| Crystal | Symmetry | Case | Theory | Result |
|---|---|---|---|---|
| MgZr8 | Cmcm | (061) surface | DFT-r2SCAN | work function 3.7 eV |
| Ag2SrS2 | I4_1/amd | - | DFT-r2SCAN | highest polar longitudinal frequency 362 cm-1 |
| Ni16MgCa2 (0001) | R3m | - | DFT-r2SCAN | surface energy 1.8 J/m² |
| NiGeWO6 | Pbcn | - | r2SCAN+U | density 7.55 g/cm³; energy above competing phases 55 meV/atom |